First-principles data

Compound	Symmetry	System	Method	Remark	Result
tungstenite (WS₂)	P6₃/mmc	sulfur divacancy (V_S–V_S)	HSE	v_S–v_S(-2) has its parts in two layers; another spin is within 0.1 eV	total magnetisation (charge state -2) 2 Bohr magnetons
tetragonal barium dysprosium palladium oxide (BaDy₂PdO₅)	P4/mbm	at 600 kelvin	r²SCAN	-	median mean free path (MFP) of heat-conducting phonons 4.2 nm; median velocity of the phonons responsible for heat conduction 2.5 km/s; median heat-carrier lifetime 2.0 ps
cubic Ti-V-Fe compound TiVFe₂	Fm3̄m	-	r²SCAN	-	magnetisation μ_0M 0.28 T; spin polarisation at the Fermi level 2 %
hexagonal CeSeH	P6₃/mmc	-	MACE-MPA-0 (machine-learned potential)	-	lowest zone-centre optic mode frequency (negative when imaginary) 93.54 cm^-1
trigonal CrBa₃Sb₂O₉	P3̄m1	-	r2SCAN+U	-	Ba 5p electron count per atom (filled states) 5.9; barycentre of the filled part of the Ba 5p band referenced to the Fermi energy -12.78 eV; Cr 3d electron count per atom (filled states) 4.1; barycentre of the filled part of the Cr 3d band referenced to the Fermi energy -3.56 eV; Sb 5s electron count per atom (filled states) 0.9; barycentre of the filled part of the Sb 5s band referenced to the Fermi energy -9.35 eV
trigonal BaSb₂O₆	P3̄1m	start: r²SCAN	GW (G₀W₀@r2SCAN)	-	theoretical VBM–CBM gap 5.8 eV
monoclinic C₈H₇O₂RbTe	P2₁/c	-	r2SCAN+rVV10 shifted to the HSE06 gap	-	long-wavelength limit of the optical refractive index n_∞ 1.90; high-frequency dielectric constant 3.60; refractive index at a wavelength of 589 nm 2.01; long-wavelength birefringence 0.297; birefringence at 589 nm 0.409; optical absorption edge at 1 μm⁻¹ (direct transitions only) 2.75 eV
orthorhombic tin telluride (SnTe)	Pnma	Se dopant on a Te site (Se_Te), doped with 12.5% selenium	rVV10	-	D(E) averaged from about 0.4 eV below to about 0.4 eV above E_F 0.073 states/eV per atom
tetragonal Ba-Sc-Sn compound BaScSn	P4/nmm	-	r²SCAN	-	Ba 5p electron count per atom (filled states) 6.0; barycentre of the filled part of the Ba 5p band referenced to the Fermi energy -14.27 eV; Sc 3d electron count per atom (filled states) 1.8; barycentre of the filled part of the Sc 3d band referenced to the Fermi energy -1.19 eV; Sn 5s electron count per atom (filled states) 1.6; barycentre of the filled part of the Sn 5s band referenced to the Fermi energy -7.13 eV
orthorhombic magnesium manganese oxide (Mg₅Mn₂O₈)	Immm	(013) surface	r2SCAN+U	may be polar	surface formation energy 1.7 J m-2
monoclinic calcium zinc oxide (Ca₅ZnO₆)	C2/m	N dopant on an O site (N_O), Wyckoff position 8j (0.24, 0.34, 0.75)	r2SCAN with HSE06 band edges	further charges may be stable	trap level E_t − E_v (0/-1) 2.20 eV; trap depth E_c − E_t (0/-1) 2.94 eV
Be_Al or Be_Ga at the Al₀.₂₅Ga₀.₇₅N/GaN(0001) interface	-	areal density 2.85 × 10¹⁴ cm⁻²	HSE	-	segregation energy E_seg from the GaN interior 0.00 eV; segregation energy E_seg from the Al₀.₂₅Ga₀.₇₅N interior -0.03 eV; impurity transfer energy from bulk GaN to bulk Al₀.₂₅Ga₀.₇₅N 0.04 eV